According to r²SCAN, Ba5Mn6C2P6 (Cm, no. 8) has a unit cell volume of 880.1 Å³ and a number of formula units Z of 2.

According to r²SCAN, Fe2Sn13 (P-1, no. 2) has a volume of the conventional unit cell (Z = 1) of 400.8 Å³.

According to GGA-PBEsol, LiInGeF6 (P312, no. 149) has a conventional cell volume (Z = 1) of 137.1 Å³.

According to r²SCAN, LiBeSnPN4 (Pc, no. 7) has a unit-cell volume (Z = 2) of 161.4 Å³.

At the GGA-PBE level, zincblende gallium mononitride shows a unit cell volume (Z = 4) of 94.16 Å³.

At the r²SCAN level, half-Heusler TiFeSb shows a cell volume of 216.1 Å³ and a number of atoms in the cell of 12.

According to r2SCAN+rVV10, RbLiSnSe2 (C2/m, no. 12) has a volume of the conventional unit cell (Z = 4) of 577.6 Å³.

According to r²SCAN, Ca2AgSn3 (Cm, no. 8) has a volume of the unit cell (12 atoms) of 317.6 Å³.